According to r2SCAN meta-GGA, hexagonal Cu6ZnSi (P-6m2) has a distance between nearest copper atoms of 2.53 Å, a distance between the nearest copper and silicon atoms of 2.54 Å and a distance between the nearest copper and zinc atoms of 2.55 Å.

According to r2SCAN meta-GGA, BaAg5Sn2 (Immm) has a distance between the nearest silver and tin atoms of 2.71 Å, a distance between nearest silver atoms of 2.73 Å and a distance between the nearest barium and tin atoms of 3.54 Å.

According to r2SCAN+rVV10, rhombohedral K2CdSnBr6 (R3) has a distance between the nearest cadmium and bromine atoms of 2.75 Å, a distance between the nearest tin and bromine atoms of 2.91 Å and a distance between the nearest potassium and bromine atoms of 3.24 Å.

At the r2SCAN meta-GGA level, rhombohedral La2Mg16Ru (R3m) shows a distance between the nearest lanthanum and ruthenium atoms of 2.49 Å, a distance between nearest magnesium atoms of 2.88 Å, a distance between the nearest magnesium and ruthenium atoms of 2.90 Å and a distance between the nearest lanthanum and magnesium atoms of 3.44 Å.

At the r2SCAN meta-GGA level, orthorhombic Pd4Au (Immm) shows a distance between nearest palladium atoms of 2.75 Å and a distance between nearest gold atoms of 2.80 Å.

At the r2SCAN meta-GGA level, orthorhombic Sc6PdIn5 (Cmmm) shows a distance between the nearest scandium and indium atoms of 2.98 Å and a distance between the nearest scandium and palladium atoms of 3.03 Å.

At the r2SCAN+rVV10 level, trigonal La2AlSiBr2 (P3m1) shows a distance between the nearest aluminum and silicon atoms of 2.45 Å and a distance between the nearest lanthanum and bromine atoms of 3.08 Å.

According to r2SCAN meta-GGA, tetragonal SrLaMg2Co (P4/mmm) has a distance between the nearest lanthanum and cobalt atoms of 2.49 Å, a distance between the nearest magnesium and cobalt atoms of 2.67 Å and a distance between the nearest strontium and magnesium atoms of 3.65 Å.